Calculated properties

1. GeIrO₄ (No. 109): r2SCAN total spin moment per formula unit 0.00 μB
2. Ti3Ir2CoIn2Al (Amm2): r2SCAN net magnetic moment 0.36 μB/formula unit
3. Ag3CuF6 (P21/c): r2SCAN total magnetization 0.00 μB per formula unit
4. RhCu₃Al₄ (No. 229): r2SCAN magnetic moment 0.00 μB/formula unit
5. Ca2RuCu3O6 (C2/m): HSE06 (remark: another spin order may be lower) total spin moment per formula unit 3.00 μB
6. CaPd₂In (No. 225): PBE magnetic moment 0.00 μB/formula unit
7. Mn₈Ru₄Si₃Ge (No. 215): PBEsol (remark: doubtful; another spin order may be lower) net magnetic moment 8.05 μB/formula unit
8. cubic perovskite CaCrO₃: r2SCAN (remark: not the ground state) magnetic moment 2.0 μB per formula unit
9. Fe2InB2 (Cmmm): vdW-DF magnetic moment 0.00 μB/formula unit
10. NaScSe2 (P-3m1): r2SCAN magnetic moment per formula unit 0.00 μB
11. MgV(BO₃)₂ (No. 148): r2SCAN+U net moment per formula unit 1.0 μB
12. NaHoO₂ (No. 160): r2SCAN (remark: 4f moments left out) magnetic moment per formula unit 0.00 μB
13. Ru₂CoSn (No. 123): r2SCAN (remark: another spin order may be lower) total magnetic moment 3.97 μB/formula unit
14. MnGeP₂ chalcopyrite: PBE0 (remark: in its own antiferromagnetic order) net moment per formula unit 0.00 μB
15. Ni2In-type MnNiSi: r2SCAN net magnetic moment 0.00 μB per formula unit
16. L12 Fe3Pt (Pm-3m): r2SCAN magnetic moment per formula unit 9.15 μB
17. NaBaAs (P63mc): r2SCAN+rVV10 magnetic moment 0.00 μB per formula unit
18. Nb2Mn3Fe (C2): r2SCAN net moment 0.00 μB/formula unit
19. KRuPb₂O₆ (No. 14): PBEsol (remark: another spin order may be lower) magnetic moment 0.98 μB/formula unit
20. MnNiSb₂S₆ (No. 5): r2SCAN+rVV10 (remark: another spin order may be lower) total magnetic moment per formula unit 2.74 μB
21. MgCuAs (No. 129): r2SCAN magnetic moment 0.00 μB per formula unit
22. V₂MnPd₆ (No. 12): r2SCAN net magnetisation per formula unit 0.02 Bohr magnetons
23. Re₃S₃Se₂Te (No. 156): rVV10+SOC (remark: another spin order may be lower) net magnetisation per formula unit 0.77 Bohr magnetons
24. PtSnS (P213): r2SCAN magnetic moment 0.00 μB per formula unit